Compound  Symmetry  Functional  Result
Ag3 Cu9 Ti4  Pm-3m, No. 221  GGA-PBEsol  conventional cell volume (16 atoms) 213.9 Å³; volume per atom 13.37 Å³
N2 Sn1 Zn1  R-3m, No. 166  GGA-PBEsol  conventional cell volume (hexagonal axes) 133.1 Å³; number of formula units Z 3; volume per atom 11.09 Å³
ordered Sn0.25Si0.75O2  R3m, No. 160  MACE-MPA-0 (machine-learned potential)  conventional cell volume (hexagonal axes) 711.4 Å³; number of atoms in the cell 36
Re1 W1  Pm-3m, No. 221  SCAN  conventional cell volume (2 atoms) 30.11 Å³; volume per atom 15.05 Å³
ordered Cd0.25Hg0.75Te  P-4m2, No. 115  GGA-PBEsol  conventional cell volume (8 atoms) 276.4 Å³; volume per atom 34.55 Å³
F3 Tl1  Pnma, No. 62  GGA-PBEsol  conventional cell volume 201.2 Å³; number of formula units Z 4
Ti4AlN3  P63/mmc  PET-MAD-S 1.6 (machine-learned potential)  conventional cell volume (16 atoms) 180.7 Å³
Nb1 Si6 W2  C2/m, No. 12  PET-MAD-S 1.6 (machine-learned potential)  conventional cell volume 246.5 Å³; number of formula units Z 2
Mo3 Ni1  Cmmm, No. 65  r2SCAN+rVV10  conventional cell volume (Z = 2) 113.9 Å³
Br4 Hg1 Sn1 Tl2  C2/m, No. 12  r2SCAN+rVV10  conventional cell volume 514.4 Å³; number of atoms in the cell 16; volume per atom 32.15 Å³
Mn2 Sc1 Ti1  P4/mmm, No. 123  PET-OMat-S (machine-learned potential)  conventional cell volume (4 atoms) 60.86 Å³; volume per atom 15.22 Å³
Cs2NaGaF6  Fm-3m  r²SCAN  conventional cell volume (Z = 4) 653.2 Å³